DFT results

half-Heusler CuMgBi (F-43m), at 3 GPa
functional: DFT (r2SCAN)
lowest optical-branch frequency at the BZ center (negative for an imaginary mode): 155.8 cm^-1